DFT results

We ran r2SCAN+rVV10 on Pu₂AgRbTe₄ in Cmcm and found that its unit cell volume is 1095 Å³ and its number of formula units Z is 4.
We ran GGA-PBEsol on GaAl₃O₆ in R3 and found that its unit cell volume (hexagonal axes) is 265.8 Å³ and its number of formula units Z is 3.
We ran GGA-PBEsol on Ga₅InAs₆ in P31m and found that its unit cell volume is 281.7 Å³ and its number of atoms in the cell is 12.
We ran MACE-MPA-0+D3(BJ) (machine-learned potential) on LaLuO3 in P21/m and found that its unit cell volume (10 atoms) is 142.7 Å³.
When Tl3DyAs2O6 in P-3m1 is calculated with r²SCAN, the unit cell volume (12 atoms) is 221.0 Å³.
When Ga₄Co₅Sb₂ in C2/m is calculated with r²SCAN, the unit cell volume is 331.1 Å³ and the number of formula units Z is 2.
We ran r²SCAN on Mn2NiTe in Cmme and found that its unit cell volume (Z = 4) is 325.8 Å³ and its volume per atom is 20.36 Å³.
When RuPu in Pm3̄m is calculated with r²SCAN (remark: doubtful), the unit cell volume (Z = 1) is 39.20 Å³.
When Ga₂InCdZn₂ in P4mm is calculated with vdW-DF3-opt2, the unit cell volume is 116.2 Å³ and the number of atoms in the cell is 6.
When Sr₄Sb₂O in I4mm is calculated with SevenNet-l3i5 (machine-learned potential), the unit cell volume is 437.3 Å³ and the number of formula units Z is 2.
When SnNiSe in Pca2₁ is calculated with r²SCAN, the unit cell volume is 222.7 Å³ and the number of formula units Z is 4.
When NbZrSr₂O₆ in P4/mmm is calculated with GGA-PBE, the unit cell volume is 139.7 Å³, the number of formula units Z is 1 and the volume per atom is 13.97 Å³.
We ran r2SCAN+D3(BJ) on Al₂Ga₃N₂P₃ in I4̄m2 and found that its unit cell volume (20 atoms) is 317.2 Å³ and its volume per atom is 15.86 Å³.
When HgMg₄S₅ in R3m is calculated with r2SCAN+rVV10, the unit cell volume (hexagonal axes, 30 atoms) is 693.3 Å³.
When HfSn₂SiO₈ in C2/m is calculated with PET-MAD-S 1.6 (machine-learned potential), the unit cell volume is 263.9 Å³, the number of atoms in the cell is 24 and the volume per atom is 11.00 Å³.
When Mo₂TaNb₂ in I4/mmm is calculated with r²SCAN, the unit cell volume is 169.6 Å³ and the number of formula units Z is 2.
When zinc-blende aluminum monophosphide is calculated with PET-MAD-S 1.6+D3(BJ) (machine-learned potential), the unit cell volume (8 atoms) is 162.0 Å³.
We ran rVV10 on Sn₂S₂SeTe in P1 and found that its unit cell volume (6 atoms) is 161.6 Å³.
When TiSiO4 in F-43m is calculated with GGA-PBEsol, the unit cell volume is 494.5 Å³, the number of atoms in the cell is 24 and the volume per atom is 20.61 Å³.
When InScY₂N₄ in R3̄m is calculated with SevenNet-l3i5 (machine-learned potential), the unit cell volume (hexagonal axes) is 324.3 Å³, the number of formula units Z is 3 and the volume per atom is 13.51 Å³.
We ran r²SCAN on SnGeSi₆ in R3 and found that its unit cell volume (hexagonal axes, 24 atoms) is 482.8 Å³.
When KNaO in P3m1 is calculated with GGA-PBEsol, the unit cell volume (Z = 1) is 59.87 Å³ and the volume per atom is 19.96 Å³.
When PtIrMg₄Si₂ in P6̄m2 is calculated with PET-OMat-S (machine-learned potential), the unit cell volume (8 atoms) is 136.4 Å³.
When Lu5In3 in P63/mcm is calculated with r2SCANh, the unit cell volume is 431.2 Å³ and the number of atoms in the cell is 16.